First-principles data

* Ni3Co2La (space group Cmmm, no. 65): r²SCAN volume of the conventional unit cell 173.0 Å³, number of formula units Z 2
* ScAgSrSe3 (space group C2/m, no. 12): r²SCAN volume of the unit cell 591.1 Å³, number of formula units Z 4
* Y3Rh3Si2 (space group Pnma): r²SCAN cell volume (32 atoms) 614.1 Å³, volume per atom 19.19 Å³
* ZnMg2O3 (space group P-3m1, no. 164): MACE-MPA-0 (machine-learned potential) unit cell volume 58.97 Å³, number of atoms in the cell 6, volume per atom 9.828 Å³
* InY2 (space group P63/mmc, no. 194): r²SCAN+rVV10 volume of the unit cell 168.7 Å³, number of formula units Z 2, volume per atom 28.11 Å³
* HgAlSI (space group P3m1): r²SCAN volume of the conventional unit cell 121.6 Å³, number of atoms in the cell 4, volume per atom 30.41 Å³
* Ti2TaC3 (space group Immm, no. 71): MACE-MPA-0 (machine-learned potential) unit cell volume (12 atoms) 126.2 Å³
* Sn5Si (space group Pm, no. 6): r²SCAN unit cell volume (Z = 12) 2374 Å³
* YHf2N3 (space group P-3m1): mBEEF unit-cell volume 73.22 Å³, number of atoms in the cell 6
* CsY2Au6 (space group P6/mmm): r²SCAN cell volume 233.1 Å³, number of atoms in the cell 9, volume per atom 25.90 Å³
* ZnThAsN (space group P4/nmm, no. 129): HSE06+D3 volume of the unit cell (8 atoms) 143.2 Å³, volume per atom 17.90 Å³
* purple plague (Al2Au): PBE volume of the conventional unit cell (Z = 4) 221.0 Å³
* GaFeGe (space group F-43m, no. 216): PBEsol unit cell volume (Z = 4) 175.0 Å³
* TaOF3 (space group Imm2): r²SCAN+rVV10 volume of the unit cell (10 atoms) 126.0 Å³, volume per atom 12.60 Å³
* Mn4CaBa3O12 (space group P-3m1, no. 164): PBE (remark: not the ground state) unit cell volume 256.5 Å³, number of formula units Z 1, volume per atom 12.82 Å³
* C5Ge4Si7 (space group Pm): GFN1-xTB (tight binding) unit cell volume 248.6 Å³, number of atoms in the cell 16
* TiGaSc2O5 (space group Pm, no. 6): r²SCAN+U cell volume 236.3 Å³, number of formula units Z 2
* ordered Hg0.25Cd0.75O (space group Pmn21, no. 31): r²SCAN volume of the conventional unit cell 265.4 Å³, number of atoms in the cell 16
* NbW2ReSe8 (space group Pmm2): GFN1-xTB (tight binding) (remark: doubtful: it relaxed to a cell whose proportions differ from the given one's by over 8%) unit-cell volume 218.5 Å³, number of atoms in the cell 12
* AlCuCoTi (space group Pmmm, no. 47): OFR2 volume of the unit cell 50.66 Å³, number of formula units Z 1
* Al2CuTiIr2 (space group P4mm, no. 99): PBEsol unit-cell volume (12 atoms) 167.0 Å³
* Au2Sb (space group Fm-3m, no. 225): PBEsol cell volume 269.1 Å³, number of formula units Z 4, volume per atom 22.43 Å³
* ordered ScTe0.5Se1.5 (space group P1, no. 1): PBEsol volume of the unit cell 296.3 Å³, number of atoms in the cell 12, volume per atom 24.69 Å³
* Co3YB2 (space group P6/mmm, no. 191): r²SCANh conventional cell volume 64.92 Å³, number of atoms in the cell 6, volume per atom 10.82 Å³
* TaTi3P4 (space group R3m, no. 160): r²SCAN conventional cell volume (hexagonal axes, Z = 3) 375.4 Å³
* SiO2 (space group P6222, no. 180): PBE unit cell volume (Z = 3) 126.2 Å³
* AlGaB2As4 (space group Amm2, no. 38): HSE06 volume of the unit cell 287.7 Å³, number of formula units Z 2, volume per atom 17.98 Å³
* Cd2AsSe4F (space group P1, no. 1): r²SCAN+rVV10 volume of the unit cell 419.8 Å³, number of atoms in the cell 16
* Sn3La4 (space group R-3, no. 148): r²SCAN+SOC unit cell volume (hexagonal axes) 1434 Å³, number of atoms in the cell 42, volume per atom 34.14 Å³
* CeRuSn (space group C2/m): SevenNet-l3i5 (machine-learned potential) cell volume 276.2 Å³, number of atoms in the cell 12, volume per atom 23.02 Å³
* Ga4Mn2Hf (space group Immm, no. 71): SevenNet-0 (machine-learned potential) unit cell volume (14 atoms) 219.7 Å³
* GaMn6ZrGe5 (space group P-6m2, no. 187): HSE06 (remark: doubtful) cell volume (13 atoms) 216.4 Å³